First-principles data

Calculations on DyMgIn in P-62m with r²SCAN yield an electron–phonon coupling constant λ of 0.09, a proportion of the total e-ph coupling strength λ carried by the three lowest-lying branches of 21 %, a superconducting critical temperature Tc in the absence of 4f moments of 0.00 K, an anisotropic superconducting Tc neglecting 4f magnetic moments of 0.00 K, a γ (with electron-phonon mass enhancement) of 0.98 mJ/(K² mol of formula units) and a N_↑(EF) + N_↓(EF) of 0.13 per eV per atom.
With r²SCAN, we obtain for Na3TiIr3S8 in R-3m a distance to the convex hull of 58 meV atom⁻¹, an E_coh of 4.47 eV/atom, a mass density of 5.55 g cm⁻³ and an E_form (SOC) of -0.946 eV/atom.
With r²SCAN, we obtain for CaMnGe in P4/nmm (T = 300 K) a lattice thermal conductivity (kL) of 6.7 W/m-K, a lattice contribution to thermal conductivity in the isotopically pure limit of 7.1 W/m-K, a phonon thermal conductivity for a grain size of 100 nm of 4.8 W/m-K, a lattice thermal diffusivity αL of 3.7 mm²/s, a constant-volume heat capacity of 1.84 MJ/(m³ K) and an anharmonic linewidth/frequency (heat-capacity-weighted, %) of 0.57.
Calculations on Pd14InSb in P4/mmm with r²SCAN yield a principal EFG component Vzz at the In site of -2.25 ×10²¹ V/m², an electric field gradient asymmetry η at the indium nucleus of 0.00, a magnitude of e²qQ/h at the In site of 42.0 MHz, a highest pure quadrupole resonance frequency of indium of 7.00 MHz, a principal EFG component Vzz at the Sb site of -4.51 ×10²¹ V/m² and an electric field gradient asymmetry η at the antimony nucleus of 0.00.
With r²SCAN, we obtain for Sc2InGe2 in P4/mbm a mean Bader basin volume V_Bader of Sc of 12.2 Å³, a mean Bader basin volume V_Bader of In of 25.0 Å³ and a mean Bader basin volume V_Bader of Ge of 24.7 Å³.
Calculations on Al in place of Ga or In at the interface of In0.5Ga0.5As on InP(001) (1.43×10¹⁴ per cm²) with r²SCAN yield a dopant energy at the interface relative to that in bulk InP of -0.03 eV, a dopant energy at the interface relative to that in bulk In0.5Ga0.5As of -0.16 eV, a dopant energy in bulk In0.5Ga0.5As relative to bulk InP of 0.14 eV and a band offset shift (In0.5Ga0.5As − InP) of 0.01 eV.
With r²SCAN, we obtain for the (311) face of PtAg3 in Pm-3m (6.0 Å thick layer) a surface energy per unit area of 1.33 J/m².
Calculations on Si4Ge3Sn in P3m1 with MACE-MPA-0 (machine-learned potential) (remark: without LO-TO splitting) yield a top zone-centre optical mode of 389 cm⁻¹.
With r2SCAN+U, we obtain for NaTiSi2O6 in P-1 a Néel temperature TN of 2.4 K, a T_ord (mean field) of 47 K, a Weiss constant θ of -43 K, a bandwidth of spin-wave excitations of 9.8 meV, a maximum spin-wave velocity of 3.4 km s⁻¹ and a minimum magnon velocity v_min of 1.7 km s⁻¹. Measurements on NaTiSi2O6 (pyroxene, monoclinic, C2/c) find a Curie-Weiss temperature of -255 K (Curie-Weiss fit at high temperature, magnetic susceptibility).
Calculations on SrCuMnGe2 in I-4m2 with HSE06 yield a D(E) averaged from about 0.2 eV below to about 0.2 eV above EF of 0.218 states/eV per atom, a DOS spin polarization near EF of 28.85 %, a Hill shear modulus of 49.15 GPa, a Hill Young's modulus EH of 118.1 GPa, an elastic constant C11 of 135.7 GPa and an elastic constant C12 of 20.89 GPa.
Calculations on the (112) face of Ga2SnBi2 in I4/mmm with RPBE (remark: perhaps lowered by a distortion) yield a surface energy per unit area of 0.17 J/m².
Calculations on EuRhSi3 in I4mm with r²SCAN yield a D(E) averaged from about 0.2 eV below to about 0.2 eV above EF of 0.666 states/eV per atom, a DOS spin polarization near EF of 59.63 % and a maximum site-projected spin moment of 6.367 Bohr magnetons.
With r2SCAN with HSE06 band edges, we obtain for a Co_Cd center in chalcopyrite cadmium silicon arsenide an emission linewidth at 300 K for hole capture by the -1 charge state of 0.23 eV.
With r2SCAN+rVV10, we obtain for KGdMnSe3 in Cmcm a distance to the convex hull of 23 meV atom⁻¹, an E_coh of 4.43 eV/atom and a mass density of 4.88 g cm⁻³.
Calculations on BaAuSn in P63/mmc (+1.5% biaxial strain in the (11-20) plane, other dimensions held) with PET-MAD-S 1.6 (machine-learned potential) (remark: without LO-TO splitting) yield a top zone-centre optical mode of 136 cm⁻¹.
With r2SCAN+rVV10 with HSE06 band edges, we obtain for the orthorhombic YF3(010)/tetragonal CuInTe2(110) interface a barrier height for holes going from YF3 to CuInTe2 of -5.97 eV and a barrier height for electrons going from CuInTe2 to YF3 of 3.51 eV.
With r²SCAN, we obtain for NbCoNiPt in Pmmm a magnitude of e²qQ/h at the Co site of 23.1 MHz, a highest pure quadrupole resonance frequency of cobalt of 4.94 MHz, a principal EFG component Vzz at the Ni site of 2.20 ×10²¹ V/m², an electric field gradient asymmetry η at the nickel nucleus of 0.82, a magnitude of e²qQ/h at the Ni site of 8.62 MHz and a highest pure quadrupole resonance frequency of nickel of 4.77 MHz.
With r²SCAN, we obtain for SrAuZn2Ga in I4mm (remark: metallic, and in good metals electrons carry most of the heat) a bulk/shear modulus ratio of 2.89, a compressional wave velocity of 3.57 km s⁻¹, a transverse wave speed cT of 1.74 km s⁻¹, a mean sound speed of 1.95 km s⁻¹, a Debye temperature TD of 212 K and a minimal lattice thermal conductivity (k_min) of 0.52 W/m-K.
Calculations on Rb3Ce2TmS6 in C2/m with r2SCAN+rVV10 yield a total magnetic moment without the Tm 4f contribution of 0.00 μB per formula unit.
Calculations on Ag5Zn3 in Cmmm with r²SCAN yield a Fermi-level density of states of 0.26 per eV per atom.
With vdW-DF2, we obtain for RbKNaCuF6 in F-43m a calculated band gap of 0.94 eV.
Calculations on AgMo3O4(PO4)3 in P-1 with r2SCAN+U shifted to the HSE06 gap yield a zero-frequency electronic refractive index of 1.96, an electronic part of the relative permittivity (εel) of 3.84, an index of refraction at 589 nm of 2.06, a Δn (long-wavelength limit) of 0.186, an optical birefringence at 589 nm of 0.201 and a direct optical absorption onset E_onset at 1 μm⁻¹ of 2.27 eV.
With HSE06+D3, we obtain for Bi2Sb2STe5 in P2/m (under biaxial strain of +1% in the (001) plane) a calculated band gap of 0.42 eV.
With r²SCAN, we obtain for an Al_B center in BaB2GeO6 in R-3 (x_Al = 7.14%) (remark: doubtful: the cell isn't fully relaxed) a calculated widest gap in the density of states around EF of 4.834 eV and a calculated energy separation between the highest filled and lowest empty states of 4.834 eV.
With r2SCAN shifted to the HSE06 gap, we obtain for Ba5Ru3O12 in Pnma a calculated onset–gap separation (E_onset − E_gap) of 0.13 eV, a direct optical absorption onset E_onset at 10 μm⁻¹ of 2.74 eV, an absorption coefficient at 589 nm from direct transitions of 0.91 per μm and a photovoltaic efficiency limit of a 0.5 μm film from direct optical transitions of 19.4 %.
With HSE06, we obtain for interstitial La in hexagonal La2O3 in P-3m1 a ZPL energy for hole capture by the +2 charge state of 4.04 eV and a mean phonon energy of the q → q + 1 hole-capture transition with q = +2 of 53 meV.
Calculations on NiPt5As in P4/mmm with r²SCAN yield a mass density of 16.9 g cm⁻³.
Calculations on Tl3Bi(PO4)2 in P-3m1 with r²SCAN yield an electron effective mass mn* (density of states) of 3.6 m0, an effective density of states in the conduction band at 300 K of 1.7e+20 cm⁻³, an energy distance from the lowest conduction band to the next of 0.00 eV, an effective mass of a hole (m*h) of 2.0 m0, a hole DOS mass mdh of 5.4 m0 and a valence-band effective DOS at 300 K of 3.2e+20 cm⁻³.
With GGA-PBEsol, we obtain for TaVTi4Ga2 in I4/mmm (under biaxial strain of -2% in the (001) plane) a frequency of the lowest Γ-point optical mode (negative values denote imaginary frequencies) of 78.43 cm⁻¹.
Calculations on Si6GeCSn4 in C2 (-1.2% biaxial strain in the (001) plane) with r²SCAN yield a frequency of the lowest Γ-point optical mode (negative values denote imaginary frequencies) of 70.48 cm⁻¹.
Calculations on B8 iron(II) oxide with r2SCAN+rVV10 yield a B0 of 222 GPa. In the lab, FeO (P63/mmc) shows a bulk modulus of 172 GPa (B8 (NiAs type), 900 K, nonstoichiometric FexO, high-pressure phase, extrapolated to zero pressure, diamond-anvil synchrotron XRD).
Calculations on Ta2NiRh5 in Pbam with r²SCAN yield a plasma frequency of 3.92 eV, an RMS Fermi velocity of 3.55 ×10⁵ m/s, a bulk resistivity × electron mean free path of 12.9 ×10⁻¹⁶ Ω m², a minimum plasma frequency of 3.84 eV, an ωp,max of 4.02 eV and a ρλ along the most favorable axis of 12.0 ×10⁻¹⁶ Ω m².